[r2SCAN+rVV10] BiCs₂Na₂ (R3̄m): unit-cell volume (hexagonal axes, 15 atoms) = 859.8 Å³
[r2SCAN+rVV10] B₉N₉Sb₂ (P321): unit-cell volume (20 atoms) = 246.8 Å³
[r2SCAN] cristobalite-type BPO4 (I-4): unit-cell volume (Z = 2) = 126.3 Å³
[r2SCAN] MgN₅Zr₄ (I4/m): unit-cell volume = 235.0 Å³, number of atoms in the cell = 20
[HSE06+D3] NiO₁₅Te₇ (P1): unit-cell volume = 346.4 Å³, number of formula units Z = 1, volume per atom = 15.06 Å³
[r2SCAN] BaO₆ (P4₁2₁2): unit-cell volume = 672.3 Å³, number of atoms in the cell = 28
[r2SCAN+rVV10] Br₂HgO₂Pb₂ (C2/m): unit-cell volume (Z = 2) = 321.9 Å³
[rev-vdW-DF2] HfS₂Se₄Zr₂ (P3m1): unit-cell volume = 217.3 Å³, number of atoms in the cell = 9, volume per atom = 24.14 Å³
[PBEsol] Li₂O₄Rb₂Si (P1̄): unit-cell volume = 254.4 Å³, number of formula units Z = 2
[r2SCAN] ordered In₀.₇₅Al₀.₂₅P₀.₅As₀.₅ (C2): unit-cell volume = 408.4 Å³, number of atoms in the cell = 16, volume per atom = 25.53 Å³
[r2SCAN] ScTi3Ga3 (P63/m): unit-cell volume (Z = 2) = 235.5 Å³
[r2SCAN+rVV10] Pd2Se3 (Pmmn): unit-cell volume (10 atoms) = 236.8 Å³